r2SCAN+rVV10 shifted to the HSE06 gap predicts that C2H6P2S6 (space group P2_1/c) has a refractive index extrapolated to infinite wavelength of 2.15, a high-frequency dielectric constant of 4.60, a n(589 nm) of 2.25, a birefringence in the long-wavelength limit of 0.224, a birefringence at a wavelength of 589 nm of 0.250 and an Abbe number V_d of 13.